Computed values

| Compound | Symmetry | Case | measured | Method | Remark | Result |
|---|---|---|---|---|---|---|
| InBr₃ | R-3 | v_In | - | r²SCAN+rVV10 with HSE06 band edges | - | (+/0) level relative to the valence band maximum 1.21 eV; (+/0) level's depth below the conduction band minimum 2.59 eV; (2-/3-) level relative to the valence band maximum 2.89 eV; (2-/3-) level's depth below the conduction band minimum 0.91 eV |
| YCuS₂ | Pnma | Hᵢ | - | r²SCAN with HSE06 band edges | - | (+/-) level relative to the valence band maximum 1.64 eV; (+/-) level's depth below the conduction band minimum 1.03 eV |
| ordered AgInSe₀.₅S₁.₅ | C2 | F_S, on the 2b lattice site at 0, 0.25, 0.5 | - | r²SCAN+rVV10 with HSE06 band edges | further charges may be stable | (+/-) level relative to the valence band maximum 1.26 eV; (+/-) level's depth below the conduction band minimum 0.09 eV |
| Bi₅Nb₃O₁₅ | Pnc2 | v_O, Wyckoff site 4c, atomic coordinates 0.48, 0.25, 0.36 | - | r²SCAN+rVV10 with HSE06 band edges | further charges may be stable; The perfect crystal gains by a distortion that a defect or a carrier set off in another calculation, so it is probably unstable at 0 K, and these numbers are for the undistorted form | (2+/+) level relative to the valence band maximum 2.54 eV; (2+/+) level's depth below the conduction band minimum 0.01 eV |
| Ag₂ScInO₄ | P-3m1 | Sn_In | - | r²SCAN with HSE06 band edges | - | (+/0) level relative to the valence band maximum 2.13 eV; (+/0) level's depth below the conduction band minimum 0.05 eV |
| CaGa₂S₄ | Fddd | Ni_Ga, Wyckoff position 32h (0.12, 0.26, 0.75) | - | r²SCAN with HSE06 band edges | - | (+/0) level relative to the valence band maximum 0.57 eV; (+/0) level's depth below the conduction band minimum 3.38 eV; (0/-) level relative to the valence band maximum 1.28 eV; (0/-) level's depth below the conduction band minimum 2.67 eV; (-/2-) level relative to the valence band maximum 3.30 eV; (-/2-) level's depth below the conduction band minimum 0.65 eV |
| La₂Ag₂O₂TeSe | P4mm | v_O | - | DFT-HSE06 | further charges may be stable | (2+/+) level relative to the valence band maximum 0.84 eV; (2+/+) level's depth below the conduction band minimum 1.20 eV; (+/0) level relative to the valence band maximum 1.76 eV; (+/0) level's depth below the conduction band minimum 0.29 eV |
| tetragonal AgInSe₂ | - | In_Se | - | DFT-HSE06 | further charges may be stable | (3+/+) level relative to the valence band maximum 0.16 eV; (3+/+) level's depth below the conduction band minimum 0.77 eV; (+/0) level relative to the valence band maximum 0.90 eV; (+/0) level's depth below the conduction band minimum 0.03 eV |
| ZrSiO4 | I41/amd | Si on Zr's site | - | r²SCAN with HSE06 band edges | - | (+/0) level relative to the valence band maximum 1.10 eV; (+/0) level's depth below the conduction band minimum 5.35 eV; (0/-) level relative to the valence band maximum 5.05 eV; (0/-) level's depth below the conduction band minimum 1.40 eV; (-/2-) level relative to the valence band maximum 5.44 eV; (-/2-) level's depth below the conduction band minimum 1.01 eV |
| BaSiN2 | Cmce | C on N's site, site 8e at 0.25 0.4 0.25 | - | r²SCAN with HSE06 band edges | - | (+/0) level relative to the valence band maximum 0.61 eV; (+/0) level's depth below the conduction band minimum 3.51 eV; (0/-) level relative to the valence band maximum 1.55 eV; (0/-) level's depth below the conduction band minimum 2.57 eV |
| 10H-ZnS | - | Cu_Zn, 2b position, fractional coordinates 1/3, 2/3, 0.4 | ZnS (phase not stated): defect level above the valence band 1.3 eV (for Cu, acceptor, approximate), defect level above the valence band 1.2 eV (for Cu, acceptor, approximate) | r²SCAN with HSE06 band edges | - | (0/-) level relative to the valence band maximum 1.20 eV; (0/-) level's depth below the conduction band minimum 2.19 eV |
| ordered Mg₀.₅Cd₀.₅Te | P-4m2 | Hᵢ | - | r²SCAN+rVV10 with HSE06 band edges | - | (+/-) level relative to the valence band maximum 1.17 eV; (+/-) level's depth below the conduction band minimum 1.20 eV |
| Hf₂ON₂ | P1 | Hᵢ | - | DFT-HSE06 | - | (+/-) level relative to the valence band maximum 2.22 eV; (+/-) level's depth below the conduction band minimum 0.94 eV |
| AgCuHgSiS4 | I-4 | P on Si's site | - | DFT-HSE06 | - | (+/0) level relative to the valence band maximum 1.45 eV; (+/0) level's depth below the conduction band minimum 0.01 eV |
| Ca4P6O19 | P-1 | C on O's site, site 2i at 0.39 0.73 0.72 | - | DFT-HSE06 | - | (-/2-) level relative to the valence band maximum 4.43 eV; (-/2-) level's depth below the conduction band minimum 3.01 eV |
| baddeleyite-type HfO₂ | - | (v_O + S_O) complex | - | DFT-HSE06 | a level of S_O–v_O may be missing | (4+/2+) level relative to the valence band maximum 1.59 eV; (4+/2+) level's depth below the conduction band minimum 4.10 eV; (2+/+) level relative to the valence band maximum 4.29 eV; (2+/+) level's depth below the conduction band minimum 1.40 eV; (+/0) level relative to the valence band maximum 4.43 eV; (+/0) level's depth below the conduction band minimum 1.26 eV |